[r2SCAN] Ga5 Ta2 (P4/mbm): formation energy = -0.22 eV/atom
[r2SCAN] HfPd12Sn3 (P4/mmm): formation energy = -0.60 eV/atom
[r2SCAN] Au1 Sn1 V6 (Pm-3): formation energy = -0.12 eV/atom
[HSE06] Cr1 H6 Na3 (R-3): formation energy = -0.23 eV/atom
[r²SCAN+rVV10] As1 Ba2 Sb1 Zn1 (P21/m): formation energy = -1.09 eV/atom
[r2SCAN] Ca1 Ni9 Si3 (C2/m): formation energy = -0.37 eV/atom
[r²SCAN+rVV10] Rh5V3O16 (Cmmm): formation energy = -1.64 eV/atom
[r²SCANh] B1 Li1 O3 Zn1 (Cc): formation energy = -2.27 eV/atom